With PBEsol, with faces that a learned potential relaxed and DFT didn't, we obtain for monoclinic TaTe₂V₃ (#12) an E_f (5 nm NP, from slabs relaxed by MLIP, not DFT) of -0.050 eV per atom.